[r2SCAN shifted to the HSE06 gap] Ag2CrF8 [P-1]: theoretical absorption onset energy minus bandgap = 0.00 eV, E_onset (direct absorption, α = 10/μm) = 1.96 eV, direct absorption coefficient at 589 nm = 54 per μm, theoretical maximum power conversion efficiency of a 0.5 μm thick solar cell from direct absorption = 24.1 %
[r2SCAN shifted to the HSE06 gap] Ag2NiGeS4 [P1]: theoretical absorption onset energy minus bandgap = 0.23 eV, E_onset (direct absorption, α = 10/μm) = 2.27 eV, direct absorption coefficient at 589 nm = 3.0 per μm, theoretical maximum power conversion efficiency of a 0.5 μm thick solar cell from direct absorption = 20.8 %
[r2SCAN+rVV10 shifted to the HSE06 gap] RbLiIrCl6 [P312]: theoretical absorption onset energy minus bandgap = 0.01 eV, E_onset (direct absorption, α = 10/μm) = 1.39 eV, direct absorption coefficient at 589 nm = 0.00 per μm, theoretical maximum power conversion efficiency of a 0.5 μm thick solar cell from direct absorption = 20.7 %
[r2SCAN shifted to the HSE06 gap] Li2Rh2US6 [C2/m]: theoretical absorption onset energy minus bandgap = 0.06 eV, E_onset (direct absorption, α = 10/μm) = 2.28 eV, direct absorption coefficient at 589 nm = 3.5 per μm, theoretical maximum power conversion efficiency of a 0.5 μm thick solar cell from direct absorption = 25.0 %